r2SCAN meta-GGA predicts that Ce2Rh3Ga (space group R-3m) has a mean atomic volume of 18 Å^3/atom. HSE06+D3 gives PbHg2SeS2 (space group R3m) a mean atomic volume of 26 Å^3/atom. r2SCAN meta-GGA gives ThRhGeH (space group P-6m2) a mean atomic volume of 16 Å^3/atom. r2SCAN meta-GGA predicts that Ir5Zn2GaB2 (space group P4/mbm) has a mean atomic volume of 13 Å^3/atom.